Calculated properties

| Compound | Space group | Method | Result |
|---|---|---|---|
| Hf-Cu-Al compound Hf3Cu2Al7 | R-3m, No. 166 | DFT-r2SCAN | ρλ product along the least favorable axis 27.4 ×10⁻¹⁶ Ω m² |
| ordered In3.5Ga0.5Bi | C2/c, No. 15 | r2SCAN+rVV10 | ρλ product along the least favorable axis 23.2 ×10⁻¹⁶ Ω m² |
| HfNb3C2As2 | P3m1 | DFT-r2SCAN | ρλ product along the least favorable axis 20.6 ×10⁻¹⁶ Ω m² |
| Ti5RhGa6 | Immm | DFT-r2SCAN | ρλ product along the least favorable axis 20.8 ×10⁻¹⁶ Ω m² |
| ScCo2Si4 | Pnma | DFT-r2SCAN | ρλ product along the least favorable axis 68.7 ×10⁻¹⁶ Ω m² |
| Zr6RuN (zirconium ruthenium nitride) | P-1, No. 2 | DFT-r2SCAN | ρλ product along the least favorable axis 27.8 ×10⁻¹⁶ Ω m² |
| Mn3Ni5 | Cmmm | DFT-r2SCAN | ρλ product along the least favorable axis 17.7 ×10⁻¹⁶ Ω m²; current spin polarization 28 % |
| La4Rh2Ag | Cc | DFT-r2SCAN | ρλ product along the least favorable axis 45.7 ×10⁻¹⁶ Ω m² |
| MgAg6Al3 | P21/m | DFT-r2SCAN | ρλ product along the least favorable axis 17.9 ×10⁻¹⁶ Ω m² |
| Ag-Zn-Al compound Ag3Zn2Al3 | P-1, No. 2 | DFT-r2SCAN | ρλ product along the least favorable axis 14.3 ×10⁻¹⁶ Ω m² |
| La2YGaC (lanthanum yttrium gallium carbide) | P4/mmm, No. 123 | DFT-r2SCAN | ρλ product along the least favorable axis 55.2 ×10⁻¹⁶ Ω m² |
| Ag3GaAl6 | P-3m1 | DFT-r2SCAN | ρλ product along the least favorable axis 13.3 ×10⁻¹⁶ Ω m² |
| ordered Y3GeTe0.5Se1.5 | C2/m, No. 12 | r2SCAN+rVV10 | ρλ product along the least favorable axis 34.8 ×10⁻¹⁶ Ω m² |
| Mn-Pt-Zn compound Mn4Pt15Zn | P4/mmm, No. 123 | DFT-r2SCAN | ρλ product along the least favorable axis 11.1 ×10⁻¹⁶ Ω m²; current spin polarization 12 % |
| BaPd5Sb2 (barium palladium antimonide) | Immm, No. 71 | DFT-r2SCAN | ρλ product along the least favorable axis 32.2 ×10⁻¹⁶ Ω m² |
| SrRh3 | R-3m | DFT-r2SCAN | ρλ product along the least favorable axis 31.6 ×10⁻¹⁶ Ω m² |